At the HSE06 + SOC level, holes in Rh2TeO6 (P42/mnm) shows a Seebeck coefficient at 900 K (doping 1e+18 per cm³) of 775 μV/K, a Seebeck coefficient at 900 K (doping 1e+19 per cm³) of 629 μV/K, a Seebeck coefficient at 900 K (doping 1e+20 per cm³) of 431 μV/K and a Seebeck coefficient at 900 K (doping 1e+21 per cm³) of 234 μV/K.
At the HSE06 level, Zr3Pd4Bi4 (#6) shows a computed band gap of 0.00 eV.
At the r2SCAN with HSE06's shift level, a-SiO2–P2O5–TiO2 (70.3 mol% SiO2, 9.9 mol% P2O5, 19.8 mol% TiO2) (remark: a learned potential made the glass) shows a computed Tauc gap of 4.791 eV and a refractive index at 633 nm of 1.605.
At the r2SCAN level, Ag7Zn2Ga2 (#44) shows an elastic constant (C11) of 142 GPa, an elastic constant (C12) of 91.6 GPa, an elastic constant (C13) of 65.0 GPa, an elastic constant (C22) of 101 GPa, an elastic constant (C23) of 90.7 GPa and an elastic constant (C33) of 134 GPa.
At the r2SCAN level, Cr3RhIr2 (Imma) shows a sizes of spin moments (with spin-orbit coupling, Cr) of 2.72 μB.
At the rev-vdW-DF2 level, Na5Sn2 (#166) shows a volume of 27.1 Å³/atom.
According to r2SCAN, delafossite PdCoO2 (+1.2% shear, axes [1-100] and [0001]) has a density of states within about 0.2 eV of the Fermi level of 0.133 states/eV per atom, an energy relative to the unstrained cell of 0.286 meV/atom and a shear stress of 0.733 GPa.
According to r2SCAN, a (310)-oriented surface of La2ZrO5 (#15) has a surface ionization energy of 5.65 eV.
According to r2SCAN, GdIn3O6 (#14) has a volume of 13.2 Å³/atom.
At the r2SCAN shifted to the HSE06 gap + SOC level, K4BiH (#63) shows a refractive index at long wavelengths of 2.57, an electronic permittivity of 6.63, a refractive index at 589 nm of 2.41, a birefringence at long wavelengths of 0.124, a birefringence at 589 nm of 0.410 and an onset of direct absorption at 1 per μm of 1.19 eV.
According to r2SCAN, La2Sc2O (#123) has an elastic constant (C11) of 108 GPa, an elastic constant (C12) of 9.0 GPa, an elastic constant (C13) of 47.9 GPa, an elastic constant (C33) of 155 GPa, an elastic constant (C44) of 52.4 GPa and an elastic constant (C66) of 40.1 GPa.
According to r2SCAN, Sr3Au4Al7 (#12) has a states at the Fermi level of 0.38 per eV per atom.
At the r2SCAN+rVV10 with HSE06 band edges level, a GdScO3(001) [Pnma]/BaTiO3(010) [Amm2] junction (remark: 4f levels left out) shows a valence offset (film less substrate) of 0.528 eV and a conduction offset (film less substrate) of 3.30 eV.
According to r2SCAN, Sr3Pd2As4 (#12) has a states at the Fermi level per eV per atom of its element (Sr 4d) of 0.27, a states at the Fermi level per eV per atom of its element (Pd 4d) of 0.41, a states at the Fermi level per eV per atom of its element (As 4s) of 0.015 and a states at the Fermi level per eV per atom of its element (As 4p) of 0.50.
According to r2SCAN, mcbirneyite (copper(II) orthovanadate) (evaluated at temperature T = 300 K) has a lattice thermal conductivity of 3.9 W/(m K), an isotopically pure lattice thermal conductivity of 3.9 W/(m K), a lattice thermal conductivity in 100 nm grains of 3.1 W/(m K), a lattice thermal diffusivity of 1.5 mm²/s, an isochoric heat capacity of 2.59 MJ/(m³ K) and a heat capacity weighted anharmonic linewidth percent of frequency of 2.5.
At the r2SCAN level, Ba3Zn9Al2 (#71) shows an interband ε2 (0.5 eV) of 101, an interband ε2 (0.75 eV) of 61, an interband ε2 (1 eV) of 37, an interband ε2 (1.25 eV) of 30, an interband ε2 (1.5 eV) of 25 and an interband ε2 (2 eV) of 20.